r2SCAN+rVV10 predicts that rock-salt MgO (100) deposited on tetragonal AlInP$_2$ (001) [zincblende (100)], fit 3 has a work of separation of 0.701 J/m², a shortest distance across of 2.26 Å and an interface dipole of -1.24 eV.

DFT (r2SCAN) predicts that orthorhombic USeS (Pnma) has a density of 8.66 g/cm³.

DFT (r2SCAN) predicts that cubic Hf$_3$Pb (Pm$\bar{3}$m) has a volume of 22.0 Å³/atom.

DFT (r2SCAN) predicts that monoclinic Ba$_4$Au$_5$Ge$_3$ (Cm) has a states at the Fermi level per eV per atom of its element (Ba 5d) of 0.31, a states at the Fermi level per eV per atom of its element (Au 5d) of 0.054, a states at the Fermi level per eV per atom of its element (Ge 4s) of 0.035 and a states at the Fermi level per eV per atom of its element (Ge 4p) of 0.38.

DFT (LDA) predicts that a (010)-oriented surface of monoclinic ZnSnAsSb (Cc) (4.3 Å thick layer) has a calculated band gap of 0.71 eV.

r2SCAN with HSE06 band edges gives Si vacancy in Na2CaZrSi2O7F2 (P21/c) (site 4e at 0.35 0.62 0.83) (remark: further charges may be stable) a unpaired electrons (charge +3) of 1, a unpaired electrons (charge +2) of 0.00, a unpaired electrons (charge +1) of 1, a unpaired electrons (charge 0) of 0.00, a unpaired electrons (charge -2) of 0.00 and a unpaired electrons (charge -4) of 0.00.

MACE-MPA-0 (machine-learned potential) gives trigonal Fe$_3$Ir$_2$Ni$_5$ (P3m1) an elastic constant C44 of 60.78 GPa, a Poisson's ratio (Hill average) of 0.333, a longitudinal speed of sound in a polycrystal of 5.126 km/s, a transverse speed of sound in a polycrystal of 2.564 km/s and an elastic Debye temperature of 371.1 K.

hybrid DFT (HSE06) gives monoclinic SrYAuSe$_3$ (C2/m) a calculated band gap of 0.58 eV.

DFT (r2SCAN) predicts that monoclinic Mg$_8$In$_2$Sn (C2/m) has an elastic constant (C44) of 19.9 GPa, an elastic constant (C55) of 16.0 GPa, an elastic constant (C66) of 22.2 GPa, an elastic constant (C15) of 1.7 GPa, an elastic constant (C25) of 2.3 GPa and an elastic constant (C35) of -0.8 GPa.

DFT (r2SCAN) predicts that tetragonal VFeCo (I4mm) has an electrons per atom (filled shells, V 3d) of 4.0, a band centre from the Fermi level (filled shells, V 3d) of -2.43 eV, an electrons per atom (filled shells, Fe 3d) of 6.7, a band centre from the Fermi level (filled shells, Fe 3d) of -3.15 eV, an electrons per atom (filled shells, Co 3d) of 7.7 and a band centre from the Fermi level (filled shells, Co 3d) of -3.07 eV.

r2SCAN+U gives orthorhombic Sr$_3$AcFe$_2$O$_8$ (Amm2) a mean on site force constant (Sr) of 114 N/m, a mean on site force constant (Fe) of 300 N/m, a mean on site force constant (Ac) of 182 N/m and a mean on site force constant (O) of 130 N/m.

DFT (r2SCAN) predicts that Nb2PdPt6 (C2/m) has a states at the Fermi level of 0.51 per eV per atom.

DFT (r2SCAN) gives cubic RhZn (Pm$\bar{3}$m) a superconducting temperature at other mu star (0.10) of 0.00 K and a superconducting temperature at other mu star (0.16) of 0.00 K.

DFT (r2SCAN) predicts that Ag2SnSiS4 (Pmn21) has a mean longitudinal polar phonon of 27 meV.

DFT (r2SCAN) gives a random alloy of Co$_{0.5}$Fe$_{1.5}$MnAl (Fm$\bar{3}$m) (remark: The cell didn't keep the structure that is given, since it was strained by 9%, so its values are those of a distorted form) a mean lengths of the given structures bonds (Co–Mn) of 2.49 Å, a mean lengths of the given structures bonds (Co–Al) of 2.49 Å, a mean lengths of the given structures bonds (Fe–Mn) of 2.58 Å and a mean lengths of the given structures bonds (Fe–Al) of 2.58 Å.

SCAN+rVV10 gives trigonal In$_2$Ga$_4$P$_3$Sb$_3$ (P3m1) (remark: doubtful: it includes the strain energy of another functional's geometry) a formation energy of -0.17 eV/atom.

r2SCAN+rVV10 predicts that orthorhombic Ca$_2$Rh$_3$Pt$_2$B$_4$ (Fmmm) has a calculated band gap of 0.00 eV.

r2SCAN+U gives Ti4O7 (C2/m) a largest spin moment within a sphere of 0.70 μB.

hybrid DFT (HSE06) gives the H-Ge pair (H$_\text{i}$–Ge$_\text{In}$) in bixbyite indium sesquioxide a net spin moment (charge +2) of 0 μB.

DFT (r2SCAN) predicts that orthorhombic SrPdIn$_4$ (Cmcm) has a resistivity at 300 K of a square wire 8 nm wide in r2SCAN, with any correction for spin-orbit coupling of 28.6 μΩ cm, a Drude lifetime of the electrons at 300 K in r2SCAN, with any correction for spin-orbit coupling of 9.7 fs, a phonon-limited resistivity at 77 K by Ziman's formula in r2SCAN, with any correction for spin-orbit coupling of 4.35 μΩ cm, a plasma energy in r2SCAN, with any correction for spin-orbit coupling of 5.01 eV, a rise of the phonon-limited resistivity with temperature at 300 K in r2SCAN, with any correction for spin-orbit coupling of 0.342 % per K and a ratio of the highest to the lowest resistivity by direction of 1.95.

r2SCAN+U predicts that monoclinic TiTaO$_4$ (Pc) has an electron mass (along b) of 1.3 m_e, an electron mass (at 2° from [101]) of 1.6 m_e and an electron mass (at 6° from [10−1]) of 10 m_e.

DFT (r2SCAN) predicts that hexagonal LaMgNi (P$\bar{6}$2m) has a volume of 22.2 Å³/atom.

DFT (r2SCAN) predicts that tetragonal V$_4$WMn$_5$ (P4/mmm) has a field gradient Vzz (W) of 4.54 ×10²¹ V/m² and a field gradient's asymmetry (W) of 0.00.

r2SCAN+rVV10 gives cubic iridium triantimonide (Im$\bar{3}$) a net magnetic moment of 0.00 μB/atom.